C10H8CdN2O4S [#113] / r2SCAN+rVV10 / mean Bader basin volume (N) 13.5 Å³ / mean Bader basin volume (H) 5.7 Å³ / mean Bader basin volume (Cd) 14.7 Å³ / mean Bader basin volume (C) 10.8 Å³ / mean Bader basin volume (O) 15.8 Å³ / mean Bader basin volume (S) 3.5 Å³
clinobarylite (BaBe2Si2O7), holes in the valence band / HSE06 with spin–orbit coupling (remark: The holes are so heavy that they may hop rather than move in bands, which the calculation assumes) / highest power factor over relaxation time (300 K) 11 ×10¹⁰ W/(m K² s) / highest power factor over relaxation time (600 K) 18 ×10¹⁰ W/(m K² s) / highest power factor over relaxation time (900 K) 20 ×10¹⁰ W/(m K² s)
Sc2Pt2In3Ge [#8] / r2SCAN meta-GGA / electrons per atom (filled shells, Sc 3d) 1.8 / band centre from the Fermi level (filled shells, Sc 3d) -2.14 eV / electrons per atom (filled shells, Pt 5d) 9.0 / band centre from the Fermi level (filled shells, Pt 5d) -4.00 eV / electrons per atom (filled shells, In 5s) 1.1 / band centre from the Fermi level (filled shells, In 5s) -6.50 eV
BaIrF6 [R-3], (10-10) surface, ending in F over half a plane of F and F / r2SCAN meta-GGA / surface energy 0.34 J/m2
lanthanum tantalate [#61], -1.2% isotropic strain within the (001) plane / DFT (PBEsol) / hole mass (harmonic mean over directions) 0.910 m_e / energy relative to the unstrained cell 4.304 meV/atom / mean in-plane stress, positive in tension -4.158 GPa
TaB2 on a Ge(001) substrate / r2SCAN meta-GGA / interface energy 1.36 J/m²
PtAsP [#198], holes in the valence band / r2SCAN with spin–orbit coupling (remark: The undoped crystal's own electrons and holes change the coefficient by 10 μV/K or more up to 10¹⁸ per cm³ at 900 K, and the second set's often at heavier doping and lower temperature too. Those values hang on the gap, and on giving electrons and holes the same relaxation time. r2SCAN usually makes a gap too narrow. HSE06 gives these bands a gap of 1.10 eV) / highest power factor over relaxation time (300 K) 26 ×10¹⁰ W/(m K² s) / highest power factor over relaxation time (600 K) 69 ×10¹⁰ W/(m K² s) / highest power factor over relaxation time (900 K) 110 ×10¹⁰ W/(m K² s)
Ti3GaN2 [#194], at 2.5 gigapascals / r2SCAN+SOC / computed band gap 0.00 eV
Co2Ni3Pt3Al4 [#6] / v2-sregTM / density of states within about 0.4 eV of the Fermi level 0.659 states/eV per atom / spin polarisation near the Fermi level -27.53 % / largest spin moment on one atom 1.603 μB
TlFeHfS3 [#63] / r2SCAN meta-GGA / sizes of spin moments (with spin-orbit coupling, Fe) 2.79 μB
Hf6PtAs2 [#189] / r2SCAN meta-GGA / field gradient Vzz (As) -1.55 ×10²¹ V/m² / field gradient's asymmetry (As) 0.00 / quadrupole coupling size (As) 11.7 MHz / highest NQR line (As) 5.83 MHz
Ta2Mo [#139] / RPBE (remark: −2.23 eV on another face) / adsorption energy of O by RPBE -1.95 eV